First-principles data

Q: What does G₀W₀@HSE06 with spin-orbit coupling give for Sb4Si2Te3 [P-3m1] (start: HSE06)?
A: The G0W0 class margin is 0.20 eV and the signed inversion gap at the G0W0 level (negative when bands are inverted) is 0.20 eV.